First-principles data

## orthorhombic Ir2La3Ge7 (space group Cmmm, #65)
DFT-r2SCAN results
calculated energy gap including spin-orbit interaction: 0.00 eV

## NaZnAsO4 (space group I-4), -1% uniaxial strain along [100]
SevenNet-l3i5 (machine-learned potential) results
V/N: 15.2 Å³/atom

## cubic La4SeS3 (space group Pm-3m, #221)
r2SCAN+rVV10 results
electric field gradient Vzz at Se: 0.00 ×10²¹ V/m²
electric field gradient Vzz at S: 0.05 ×10²¹ V/m²
electric field gradient asymmetry η at the sulfur nucleus: 0.00
absolute value of eQV_zz/h at the sulfur nucleus: 0.082 MHz
highest pure quadrupole resonance frequency of sulfur: 0.041 MHz

## triclinic ZnTi3Zr (space group P-1, #2)
DFT-r2SCAN results
paramagnetic Curie–Weiss temperature: -3.7 K